Simulation summary

At the a learned potential, Reuss's bound at 300 K, on a structure that the potential relaxed and DFT didn't level, hexagonal Zr5Pd3H (zirconium palladium hydride) in P6_3/mcm shows a Reuss bulk modulus at 300 K by a learned potential of 136.8 GPa.
At the PET-OMAD, Reuss's bound at 300 K (on a structure that the potential relaxed and DFT didn't) level, half-Heusler RuTaSb shows a Reuss bulk modulus at 300 K by a learned potential of 176 GPa.
At the a learned potential, Reuss's bound at 300 K, on a structure that the potential relaxed and DFT didn't level, Ca3Zn6Ga5 in Immm shows a Reuss bulk modulus at 300 K by a learned potential of 53.4 GPa.
At the a learned potential, Reuss's bound at 300 K, on a structure that the potential relaxed and DFT didn't level, cubic Li4Y3Pd4Sb4 (lithium yttrium palladium antimonide) in P-43m shows a Reuss bulk modulus at 300 K by a learned potential of 82.3 GPa.
According to a learned potential, Reuss's bound at 300 K, on a structure that the potential relaxed and DFT didn't, tetragonal HoCrO4 (holmium chromium oxide) in I4_1/a has a Reuss bulk modulus at 300 K by a learned potential of 155 GPa.
At the a learned potential, Reuss's bound at 300 K, on a structure that the potential relaxed and DFT didn't level, monoclinic SmTaO4 (samarium tantalum oxide) in P2/c shows a Reuss bulk modulus at 300 K by a learned potential of 149.1 GPa.
According to a learned potential, Reuss's bound at 300 K, on a structure that the potential relaxed and DFT didn't, cubic Ba5Rh6Sb6 (barium rhodium antimonide) in Im-3m has a Reuss bulk modulus at 300 K by a learned potential of 74.5 GPa.